Al1 Ca2 Zn2 [Immm, no. 71] by MS2 => electronic density of states near the Fermi level (within about 0.2 eV) 0.440 states/eV per atom
Mg1 Pb1 V1 [P4/nmm, no. 129], at 4 GPa by MS-PBEl => electronic density of states near the Fermi level (within about 0.2 eV) 0.601 states/eV per atom
Al2 Cu1 [C2/m, no. 12] by r²SCAN => electronic density of states near the Fermi level (within about 0.2 eV) 0.290 states/eV per atom, intraband plasma frequency ωp (isotropic average) 8.342 eV, mean ρ0 × λ over crystal directions 8.295 10⁻¹⁶ Ω m²
Al1 In2 Mg1 [I-4m2, no. 119], +3% biaxial strain in the (001) plane by TM => electronic density of states near the Fermi level (within about 0.2 eV) 0.402 states/eV per atom, mean magnitude of the group velocity on the Fermi surface 12.35 10⁵ m/s, average in-plane normal stress (+ tensile, − compressive) 1.167 GPa